Simulation summary

compound & symmetry & method & result \\
\hline
Ba3BiI3 & Pm-3m & PBE & volume of the unit cell (7 atoms) 356.2 Å³ \\
Li2MgCl4 & Pc & r2SCAN & volume of the unit cell 337.1 Å³; number of atoms in the cell 14 \\
monoclinic Ti$_8$Al$_3$ & No. 12 & r2SCAN & volume of the unit cell 368.3 Å³; number of atoms in the cell 22 \\
monoclinic K$_2$Au$_2$ZrTe$_4$ & No. 5 & PBEsol & volume of the unit cell (Z = 4) 1136 Å³ \\
trigonal ScAl$_5$N$_6$ & No. 157 & MACE-MPA-0 (machine-learned potential) & volume of the unit cell (Z = 1) 134.3 Å³ \\
NiPd2 & I4/mcm & PBE & volume of the unit cell 172.0 Å³; number of formula units Z 4 \\
orthorhombic K$_2$CoTe$_2$ & No. 72 & r²SCAN+rVV10 & volume of the unit cell (Z = 4) 680.2 Å³ \\
ScZr3N5 & C2/m & r2SCAN & volume of the unit cell 434.5 Å³; number of atoms in the cell 36 \\
triclinic C$_{26}$H$_{16}$N$_8$O$_4$ & No. 2 & r²SCAN+rVV10 & volume of the unit cell (Z = 1) 494.6 Å³ \\
orthorhombic Au$_6$ZnIn & No. 69 & r2SCAN & volume of the unit cell (Z = 4) 570.9 Å³ \\
InP (indium phosphide) & - & r2SCAN & volume of the unit cell (Z = 4) 205.3 Å³; volume per atom 25.66 Å³ \\
hexagonal SmAuIn & No. 189 & r2SCAN & volume of the unit cell (Z = 3) 213.1 Å³ \\
trigonal SrZn$_2$N$_2$ & No. 164 & r²SCANh & volume of the unit cell (5 atoms) 66.70 Å³ \\
CuAg3Zn2Zr2Se8 & C2 & PET-OMat-S (machine-learned potential) & volume of the unit cell (Z = 2) 833.2 Å³; volume per atom 26.04 Å³ \\
HfTa3C4 & Cmmm & LDA & volume of the unit cell 176.0 Å³; number of atoms in the cell 16 \\
AlB2As3 & I-4m2 & PET-OMAD-S (machine-learned potential) & volume of the unit cell (12 atoms) 196.9 Å³; volume per atom 16.41 Å³ \\